DFT results

## Ca2NpIr3 (space group R-3m)
r²SCAN results
E_above_hull: 0.0 meV per atom
cohesive energy per atom: 5.58 eV per atom
electronic DOS g(E_F): 0.73 per eV per atom
γ_band: 10.38 mJ/(mol K²)
mass per unit volume: 12.52 g/cc
spin-orbit-corrected formation energy per atom: -0.578 eV per atom